Compound; Space group; Case; Functional; Result
HfCe3O7; Cmcm, no. 63; -; r2SCAN+U; net spin moment with SOC 1.97 μB per formula unit
Si2ON2; Cmc21, no. 36; Fe_Si defect; HSE06; PL band width W(300 K) for hole capture by the -2 state 0.70 eV